- Hg2SeTe in R3m: Stillinger-Weber (force field) unit-cell volume (hexagonal axes) 370.0 Å³, number of formula units Z 3
- V2Ga in No. 139: PET-MAD-S 1.6 (machine-learned potential) unit cell volume 82.49 Å³, number of formula units Z 2, volume per atom 13.75 Å³
- BaMnWSnO6 in No. 216: DFT (PBEsol) unit-cell volume 522.6 Å³, number of atoms in the cell 40, volume per atom 13.07 Å³
- Ba2InSnAs in No. 11: DFT (PBEsol) volume of the conventional unit cell 359.5 Å³, number of atoms in the cell 10
- Cs2TlNiBr3Cl3 in No. 139: r2SCAN meta-GGA cell volume (40 atoms) 1260 Å³
- CaLiAs in P-62m: DFT (PBE) unit cell volume 189.6 Å³, number of formula units Z 3
- NbWO4 in No. 109: r2SCAN meta-GGA volume of the conventional unit cell (Z = 4) 274.4 Å³
- Ni3In2Rh3O12 in No. 146: r2SCAN meta-GGA unit cell volume (hexagonal axes, 60 atoms) 633.6 Å³, volume per atom 10.56 Å³